| formula | symmetry | method | remark | result |
|---|---|---|---|---|
| LuBi(PO4)2 | I-4m2 | DFT-r2SCAN | - | volume of the unit cell (Z = 2) 294.5 Å³ |
| orthorhombic Zn2InNO2 | #36 | PBE0 | - | volume of the unit cell (24 atoms) 314.4 Å³; volume per atom 13.10 Å³ |
| orthorhombic Al4InP2Sb3 | #44 | DFT-PBEsol | - | volume of the unit cell 527.5 Å³; number of atoms in the cell 20; volume per atom 26.37 Å³ |
| PbCdSn4S6 | P2/m | MACE-MPA-0 (machine-learned potential) | - | volume of the unit cell (Z = 1) 296.4 Å³ |
| monoclinic In2Al5GaTe4S4 | #8 | HSE06+D3 | - | volume of the unit cell (32 atoms) 874.8 Å³ |
| NiAs-type TiS | - | DFT-PBEsol | - | volume of the unit cell (4 atoms) 57.07 Å³ |
| orthorhombic Hf2CuAl | #38 | vdW-DF3-opt2 | - | volume of the unit cell 141.7 Å³; number of formula units Z 2 |
| HfTiC2 | P4/mmm | DFT-PBE | - | volume of the unit cell (4 atoms) 45.89 Å³; volume per atom 11.47 Å³ |
| L12 Ni3Pd | #221 | DFT-r2SCAN | - | volume of the unit cell (Z = 1) 46.96 Å³ |
| hexagonal TaN | #194 | DFT-r2SCAN | - | volume of the unit cell (Z = 2) 42.38 Å³ |
| monoclinic NbSnS2Se2 | #12 | r2SCAN+rVV10 | - | volume of the unit cell (Z = 2) 270.3 Å³ |
| Zr2TaSi2 | P4/mbm | DFT-r2SCAN | - | volume of the unit cell (10 atoms) 176.2 Å³; volume per atom 17.62 Å³ |
| tetragonal Pb2CaNSb | #123 | DFT-PBEsol | - | volume of the unit cell 119.3 Å³; number of formula units Z 1 |
| tetragonal NaPVO4 | #82 | DFT-PBEsol | - | volume of the unit cell (14 atoms) 195.8 Å³ |
| tetragonal V4Re | #87 | DFT-PBEsol | - | volume of the unit cell 132.6 Å³; number of atoms in the cell 10 |
| orthorhombic Pb2SbAsO4I2 | #38 | vdW-DF3-opt1 | - | volume of the unit cell (Z = 2) 420.3 Å³ |
| cubic Hf4Se | #221 | r2SCAN+rVV10 | - | volume of the unit cell (5 atoms) 116.7 Å³ |
| tetragonal Ta4CrRu3N4 | #107 | PET-OMat-S (machine-learned potential) | - | volume of the unit cell 287.6 Å³; number of formula units Z 2; volume per atom 11.98 Å³ |
| tetragonal Ba2Mg4GaSn3 | #115 | DFT-r2SCAN | - | volume of the unit cell (10 atoms) 283.9 Å³ |
| CdCu2I4 | I-42m | MACE-MPA-0+D3(BJ) (machine-learned potential) | - | volume of the unit cell (14 atoms) 446.8 Å³ |
| monoclinic Y5Ge2O12 | #12 | MACE-MPA-0 (machine-learned potential) | - | volume of the unit cell (Z = 2) 505.2 Å³ |
| rhombohedral Sc2GaP | #166 | DFT-r2SCAN | - | volume of the unit cell (hexagonal axes, Z = 3) 241.5 Å³; volume per atom 20.13 Å³ |
| orthorhombic UFeSe3 | #63 | DFT-r2SCAN | doubtful: it relaxed to a cell whose proportions differ from the given one's by over 8% | volume of the unit cell 443.5 Å³; number of atoms in the cell 20 |
| monoclinic Cu3AgZn2Si2Se8 | #5 | PET-OMAD-S (machine-learned potential) | - | volume of the unit cell 685.2 Å³; number of formula units Z 2 |